DFT results

When monoclinic KCrP2Se7 (C2, monoclinic) is calculated with r2SCAN+rVV10, the electrons per atom (filled shells, K 3p) is 6.0, the band centre from the valence band top (filled shells, K 3p) is -13.72 eV, the electrons per atom (filled shells, Cr 3d) is 4.7, the band centre from the valence band top (filled shells, Cr 3d) is -1.82 eV, the electrons per atom (filled shells, P 3p) is 3.0 and the electrons per atom (filled shells, Se 4p) is 4.5. When Cs2RbPdO2 (Pnnm) is calculated with r2SCAN+rVV10, the electron effective mass is 12.00 electron masses. When rhombohedral Mg4PdPt2Ag (R-3m, rhombohedral) is calculated with r2SCAN, the elastic constant (C11) is 178 GPa, the elastic constant (C12) is 82.7 GPa, the elastic constant (C13) is 63.0 GPa, the elastic constant (C33) is 198 GPa, the elastic constant (C44) is 27.9 GPa and the elastic constant (C14) is -27.5 GPa. When tetragonal In4GaP4As (I-4m2, tetragonal) (under 1 GPa) is calculated with PBEsol, the lowest optical phonon at the zone centre (negative if imaginary) is 44.67 cm⁻¹. We ran r2SCAN+rVV10 on orthorhombic BaAu2SiS4 (I222, orthorhombic) and found that its band centre from the valence band top (filled shells, S 3p) is -3.81 eV. We ran r2SCAN on tetragonal La2Ni4Ge3As (P4mm, tetragonal) and found that its electrons per atom (filled shells, As 4p) is 3.7 and its band centre from the Fermi level (filled shells, As 4p) is -4.08 eV. We ran r2SCAN+rVV10 on C6H6As2Cl4N2 (P-1) and found that its elastic constant (C45) is 0.1 GPa, its elastic constant (C46) is 0.8 GPa and its elastic constant (C56) is -1.7 GPa. We ran r2SCAN+rVV10 on monoclinic Ti8ON3 (C2/m, monoclinic) and found that its work of adhesion to Cu(111) by r2SCAN+rVV10 is 2.91 J/m². We ran r2SCAN+rVV10 on Rb2Ce2TiS6 (C2/m) and found that its formation energy is -1.90 eV per atom. When triclinic C10H24Cu2N4O8 (P-1, triclinic) (under 0.5 GPa) is calculated with PBEsol+DMFT (remark: not the ground state), the calculated band gap is 1.86 eV. When tetragonal Ca2RuRhSi2 (P-4m2, tetragonal) is calculated with r2SCAN, the mean Bader basin volume (Ca) is 15.0 Å³, the mean Bader basin volume (Ru) is 20.3 Å³, the mean Bader basin volume (Rh) is 20.0 Å³ and the mean Bader basin volume (Si) is 24.1 Å³. When monoclinic Ba3Hf2MoO9 (C2/m, monoclinic) is calculated with r2SCAN+U, the Neel temperature is 51 K, the mean field temperature is 93 K, the Curie Weiss temperature is -99 K, the magnon bandwidth is 25 meV, the fastest magnon speed is 18 km/s and the slowest magnon speed is 3.3 km/s. We ran HSE06 on tetragonal beryllium hydroxide (P41212, tetragonal) and found that its calculated least direct gap is 7.47 eV and its calculated band gap with spin-orbit coupling is 7.47 eV. We ran r2SCAN and r2SCAN+rVV10 on tetragonal Al2SbP (I-42d, tetragonal) (remark: signs depend on the cell's orientation) and found that its Pockels coefficient (r41) is 0.97 pm/V and its Pockels coefficient (r63) is 0.91 pm/V. We ran r2SCAN+rVV10 with HSE06 band edges on C_Sb in chalcopyrite ZnSiSb2 (in the growth regime where the defect forms most readily) and found that its formation energy with Fermi level in mid gap is 2.21 eV. When Sr4SnO6 (R-3c) is calculated with r2SCAN, the bulk over shear modulus is 1.86, the longitudinal sound speed is 5.52 km/s, the transverse sound speed is 3.09 km/s, the mean sound speed is 3.44 km/s, the Debye temperature is 411 K and the minimum lattice thermal conductivity is 1.0 W/(m K). We ran r2SCAN+SOC on triclinic C12H14O2 (P-1, triclinic) and found that its r2SCAN gap with the coupling is 4.64 eV. We ran r2SCAN on orthorhombic La2In3Sn3 (Pmmm, orthorhombic) and found that its states at Fermi level with spin-orbit coupling is 0.46 per eV per atom. When α-magnesium sesquicarbide (T = 300 K) is calculated with r2SCAN, the median free path (heat carriers) is 68 nm, the median speed (heat carriers) is 4.4 km/s and the median lifetime (heat carriers) is 13 ps. When rhombohedral CaMn3Br8 (R-3m, rhombohedral) is calculated with r2SCAN+U+rVV10, the electron mass (in the ab plane) is 1.4 m_e. When 6H SiC(0001)B on Imma MgB7(001) is calculated with r2SCAN+rVV10, the work of separation is 4.72 J/m², the shortest distance across is 1.59 Å and the interface dipole is 1.01 eV. When Cs2SrCdBr6 (Fm-3m) is calculated with PBEsol, the lowest optical phonon at the zone centre (negative if imaginary) is -27.60 cm⁻¹, the mean electronic relative permittivity is 3.336, the long-wavelength refractive index (mean over directions) is 1.826 and the birefringence (extraordinary less ordinary index) is 0.000. When La5Y3O12 (I212121) is calculated with r2SCAN, the electrons per atom (filled shells, La 5d) is 1.2, the band centre from the valence band top (filled shells, La 5d) is -1.84 eV, the electrons per atom (filled shells, La 4f) is 0.2, the band centre from the valence band top (filled shells, La 4f) is -0.98 eV, the electrons per atom (filled shells, Y 4d) is 1.1 and the band centre from the valence band top (filled shells, Y 4d) is -1.81 eV. When orthorhombic CoNiSi (Pnma, orthorhombic) is calculated with r2SCAN, the states at the Fermi level per eV per atom of its element (Co 3d) is 0.61, the states at the Fermi level per eV per atom of its element (Ni 3d) is 0.48 and the states at the Fermi level per eV per atom of its element (Si 3p) is 0.13.